According to r2SCAN+rVV10, C2H2N10Rb2 (P21/c) has a unit cell volume (Z = 4) of 807.7 Å³.